[DFT-r2SCAN] orthorhombic MgAgAu2 (space group Pmmn, no. 59): hull distance = 1 meV/atom, cohesive energy of the solid = 3.22 eV atom⁻¹, total DOS at the Fermi energy = 0.24 per eV per atom, unrenormalised electronic heat capacity coefficient = 2.28 mJ/(mol K²), density = 12.61 g/cm3, formation energy with SOC = -0.365 eV atom⁻¹
[DFT-r2SCAN] tetragonal Sc8Ta (space group I4/mmm, no. 139): hull distance = 121 meV/atom, cohesive energy of the solid = 4.34 eV atom⁻¹, total DOS at the Fermi energy = 1.14 per eV per atom, unrenormalised electronic heat capacity coefficient = 24.21 mJ/(mol K²), density = 4.18 g/cm3, formation energy with SOC = 0.119 eV atom⁻¹
[DFT-r2SCAN] CrO2 (space group Pnma): hull distance = 71 meV/atom, cohesive energy of the solid = 5.17 eV atom⁻¹, total DOS at the Fermi energy = 0.19 per eV per atom, unrenormalised electronic heat capacity coefficient = 1.32 mJ/(mol K²), density = 4.50 g/cm3 [experiment: CrO2 (P42/mnm): cohesive energy 5.16 eV per atom, Sommerfeld coefficient 2.499 mJ/(mol K²) (fit including T^3/2 magnon term, specific heat); CrO2 (rutile, P42/mnm): density 4.83 g/cm³]
[PBEsol+DMFT] ScNiSn (space group F-43m), (110) surface, 6.5 Å film: γ = 8.079 mJ/(mol K²)
[DFT-r2SCAN] rhombohedral Pr2Zn17 (space group R-3m, no. 166): hull distance = 0.0 meV/atom, total DOS at the Fermi energy = 0.20 per eV per atom, unrenormalised electronic heat capacity coefficient = 9.1 mJ/(mol K²), density = 7.61 g/cm3
[r²SCAN, harmonic] cubic Rb2WO3(TeO3) (space group P213, no. 198): ratio of upper to lower edge energy of the lowest-energy phonon gap with the r2SCAN meta-GGA (taken as 1 if gapless) = 1.05, E_ZPE (r2SCAN) = 56.2 meV/atom, vibrational entropy S_vib at 298 K (r2SCAN) = 277 J/(mol K)
[DFT-r2SCAN] orthorhombic La3YS4 (space group Cmmm, no. 65): hull distance = 11 meV/atom, cohesive energy of the solid = 5.85 eV atom⁻¹, total DOS at the Fermi energy = 0.54 per eV per atom, unrenormalised electronic heat capacity coefficient = 10.16 mJ/(mol K²), density = 5.39 g/cm3
[DFT-r2SCAN] Mg3Rh2 (space group I4/mmm): hull distance = 0.0 meV/atom, cohesive energy of the solid = 3.65 eV atom⁻¹, total DOS at the Fermi energy = 0.36 per eV per atom, unrenormalised electronic heat capacity coefficient = 4.25 mJ/(mol K²), density = 5.81 g/cm3
[DFT-r2SCAN] monoclinic ReN2 (space group P21/c, no. 14): hull distance = 89 meV/atom, cohesive energy of the solid = 5.67 eV atom⁻¹, total DOS at the Fermi energy = 0.03 per eV per atom, unrenormalised electronic heat capacity coefficient = 0.24 mJ/(mol K²), density = 13.25 g/cm3, formation energy with SOC = 0.061 eV atom⁻¹
[DFT-r2SCAN] cubic PdAs3 (space group Im-3, no. 204): hull distance = 49 meV/atom, cohesive energy of the solid = 3.39 eV atom⁻¹, total DOS at the Fermi energy = 0.55 per eV per atom, unrenormalised electronic heat capacity coefficient = 5.20 mJ/(mol K²), density = 6.69 g/cm3
[PBEsol+DMFT] hexagonal Pd3Ni (space group P63/mmc, no. 194): γ = 17.076 mJ/(mol K²)
[PBEsol+DMFT] Zr2IrCo (space group R-3m): γ = 18.596 mJ/(mol K²)
[DFT-r2SCAN] monoclinic HfPN3 (space group C2/c, no. 15): S_vib at 50 K = 5.0 J/(mol K), S_vib at 100 K = 17.5 J/(mol K), S_vib at 200 K = 45.5 J/(mol K), S_vib at 298 K = 72.5 J/(mol K), S_vib at 600 K = 138.5 J/(mol K), S_vib at 1000 K = 196.0 J/(mol K)
[DFT-r2SCAN] tetragonal Ta2RuPtSn2 (space group I-42d, no. 122): S_vib at 50 K = 18.6 J/(mol K), S_vib at 100 K = 68.4 J/(mol K), S_vib at 200 K = 150.6 J/(mol K), S_vib at 298 K = 205.8 J/(mol K), S_vib at 600 K = 307.8 J/(mol K), S_vib at 1000 K = 383.4 J/(mol K)
[DFT-r2SCAN] Zr2VPtN (space group P4/mmm): hull distance = 40 meV/atom, cohesive energy of the solid = 6.54 eV atom⁻¹, total DOS at the Fermi energy = 0.16 per eV per atom, unrenormalised electronic heat capacity coefficient = 1.90 mJ/(mol K²), density = 9.41 g/cm3, formation energy with SOC = -1.235 eV atom⁻¹
[DFT-r2SCAN] Al-substituted Cu2Sb (2 of 8 Sb sites) (remark: it fails the test of stability): (V_compound − V_elements)/V_elements = -8.55 %, enthalpy of formation from the elements = 0.0232 eV/atom, energy relative to competing phases = 0.090 eV/atom